DFT results

formula	space group	method	M_tot [μB per formula unit]	magnetization [T]
Rb3CmO4	P2/c	r²SCAN	5	0.36